Compound; Symmetry; System; Theory; Result
NiSiSe3; C2/m; -; r2SCAN + SOC; "energy separation of the spin-split valence bands 0.00 meV; k-linear spin-splitting coefficient of the valence band 0.00 eV Å; conduction-electron spin splitting 0.00 meV; spin-splitting parameter α of the conduction band 0.00 eV Å"
MgBe2N2; P-3m1; neutral N vacancy; r2SCAN with the RPA's correction; nitrogen vacancy energy E_vac with the random-phase approximation (RPA) correction 6.74 eV
KMoPO5Cl; P4/nmm; (100) surface, 12.9 Å film; r2SCAN+rVV10; largest local magnetic moment (spin contribution) 0.499 μ_B
K2PuI4Cl2; C2/m; -; r2SCAN+rVV10; Pu spin moment magnitude (with SOC) 3.82 μ_B
TlNi3ScHf3Te8; P3m1; -; r2SCAN meta-GGA; "modulus of elasticity in shear 15 GPa; Young's modulus 37 GPa"
CuZn2MnS4 (copper zinc manganese sulfide); I-42m; -; r2SCAN + SOC; "orbital moment per Cu atom (M ∥ c) 0.023 μ_B; orbital moment per Cu atom (M ∥ a) 0.035 μ_B"
CoCr2Se3S; Cm; -; r2SCAN meta-GGA; "me* along b 3.1 mₑ; electron m* (∥ a) 9.3 mₑ"
Sr6SiGeO2; Imm2; 0.5 GPa; r2SCAN meta-GGA; "distance from Ge to its farthest first-shell neighbor 3.969 Å; volume change -0.965 %"